DFT results

Within AM05, alpha-CsCl (Pm-3m) is found to have a cell volume V (Z = 1) of 70.44 Å³ and a volume per atom of 35.22 Å³.